Computed values

crystal & symmetry & system & method & remark & result \\
\hline
RbV5S8 & Cm, No. 8 & calculated at 600 K & DFT-r2SCAN & - & κL along a in a single 100 nm grain 1.1 W/m-K; intragrain lattice thermal conductivity along b for a grain size of 100 nm 2.8 W/m-K; lattice contribution to the thermal conductivity along c within one grain of size 100 nm 1.0 W/m-K \\
amorphous Hf-Lu-Al-O-N (cation ratio Hf:Lu:Al = 83:12:5, N/(N+O) = 0.5) & - & - & r2SCAN+rVV10 & a learned potential made the glass & density 9.73 g/cm3 \\
Co2MnSi & P4/mmm, No. 123 & - & DFT-r2SCAN & - & CIE L* 74; CIE a* 0.00; yellowness (b*) -4; C* value in CIELAB color space 4 \\
Hg3BeTe4 & I-42m, No. 121 & - & r2SCAN+rVV10 & - & average Bader charge of Hg 0.17 e; average Bader charge of Be 1.54 e; average Bader charge of Te -0.52 e \\
Y3Sc & Imm2, No. 44 & - & DFT-r2SCAN & - & plasma frequency 2.65 eV; vF,rms 3.12 ×10⁵ m/s; ρλ 22.8 ×10⁻¹⁶ Ω m²; lowest plasma frequency ωp 2.34 eV; largest principal value of ωp 3.03 eV; ρλ along the most favorable axis 18.1 ×10⁻¹⁶ Ω m² \\
stannite-type Cu2CdSiTe4 & - & +1% (110) biaxial strain & SevenNet-l3i5+D3(BJ) (machine-learned potential) & - & elastic strain energy 1.499 meV per atom; average in-plane normal stress (+ tensile, − compressive) 0.874 GPa \\
RbSnH & P21/m & - & r2SCAN+rVV10 shifted to the HSE06 gap & - & theoretical onset energy in excess of the band gap Eg 0.03 eV; direct absorption onset at α = 10 μm⁻¹ 1.61 eV; theoretical maximum power conversion efficiency of a 0.5 μm thick solar cell from direct absorption 29.6 % \\
Li11TiP5 & Cm, No. 8 & - & DFT-r2SCAN & - & average Bader charge of Li 0.86 e; average Bader charge of Ti 1.57 e; average Bader charge of P -2.21 e \\
Au2GeBi & R-3m, No. 166 & - & DFT-r2SCAN & - & shortest Au–Ge distance 2.66 Å; shortest Au–Bi distance 2.97 Å \\
In0.65Sc0.35NbO4 & P2/c, No. 13 & random mixed crystal & DFT-HSE06 & - & theoretical band-gap energy (incl. SOC) 4.90 eV; theoretical min. direct gap 5.04 eV; theoretical bandgap bowing coefficient b 0.95 eV \\
Mg2HfTaN4 & P2/m, No. 10 & - & DFT-r2SCAN & - & Vzz(Hf) 1.83 ×10²¹ V/m²; η of the EFG at Hf 0.14; abs(CQ) for Hf 149 MHz; frequency of the uppermost Hf NQR line 31.9 MHz; Vzz(Ta) 5.25 ×10²¹ V/m²; η of the EFG at Ta 0.69 \\
Mg12IrIn6 & R-3, No. 148 & - & DFT-r2SCAN & - & average atomic basin volume of magnesium from Bader analysis 9.8 Å^3; average atomic basin volume of iridium from Bader analysis 41.1 Å^3; average atomic basin volume of indium from Bader analysis 42.7 Å^3 \\
Ba2GeTe2F2 & P-4m2, No. 115 & - & PET-MAD-S 1.6 (machine-learned potential) & - & min. optical phonon freq. at Γ (imag. as negative) 34.30 cm-1 \\
CaPd3V4O12 & R-3, No. 148 & - & r2SCAN+U & - & real dielectric function ε1(633 nm) 5.9; imaginary part of the dielectric function at 633 nm 5.0 \\
TiNbPt14 & P4/mmm, No. 123 & - & DFT-r2SCAN & - & formation enthalpy -0.45 eV/atom \\
InTeSe3 & P21/m, No. 11 & - & HSE06 + spin-orbit coupling & - & intrinsic conductivity per relaxation time σ/τ at room temperature along the least conductive axis 1.0 ×10¹⁸ per Ω m s; intrinsic conductivity per relaxation time σ/τ at 600 K along the least conductive axis 2.3 ×10¹⁸ per Ω m s; intrinsic conductivity per relaxation time σ/τ at 900 K along the least conductive axis 4.2 ×10¹⁸ per Ω m s \\
Sr2Bi2O2Se3 & C2/m, No. 12 & F on the O site (F_O), Δμ at the growth limit of lowest defect ΔHf & r2SCAN with HSE06 band edges & - & formation energy with the Fermi level at midgap 0.53 eV \\
Pd2ZnIn2 & P-3m1, No. 164 & - & DFT-r2SCAN & - & width of the energy range where the principal components of Re ε differ in sign 0.00 eV; interband ε2 averaged over 800–2500 nm 17 \\
Sr2PtAu3In4 & P-4m2, No. 115 & - & DFT-r2SCAN & - & Vzz(Sr) 0.42 ×10²¹ V/m²; η of the EFG at Sr 0.69; abs(CQ) for Sr 3.12 MHz; frequency of the uppermost Sr NQR line 0.499 MHz \\
hafnium trisulfide & Cmcm, No. 63 & O on the S site (O_S), Wyckoff position 4c at (0, 0.72, 0.25) & r2SCAN+rVV10 with HSE06 band edges & - & ZPL (h⁺ capture at q = -2) 1.57 eV; dFC (hole capture, initial charge state -2) 0.61 eV; mean energy of the phonons coupled to hole capture by a centre of charge -2 24 meV; lower-bound estimate of the Huang–Rhys parameter S for hole trapping in charge state -2 25.3; classical barrier ΔEb for non-radiative hole capture in the -2 charge state 0.38 eV; luminescence peak if a centre of charge -2 captures a hole radiatively 0.96 eV \\
ordered SiTe1.5S0.5 & Cm, No. 8 & - & r2SCAN+D4 & - & harmonic mean of the directional hole effective masses 1.431 m0 \\
amorphous W–Hf–Ni–Si (75 at.% W, 11 at.% Hf, 8 at.% Ni and 6 at.% Si) & - & - & DFT-r2SCAN & a learned potential made the glass; some cells are partly ordered; this method failed its lab check & total thermal conductivity κ_tot at 600 K 10.2 W/m-K \\
MgInF3 & Pm-3m, No. 221 & - & DFT-r2SCAN & - & bulk modulus K 78 GPa \\
Ho5NiPb3 & P63/mcm, No. 193 & - & DFT-r2SCAN & - & formation enthalpy -0.66 eV/atom \\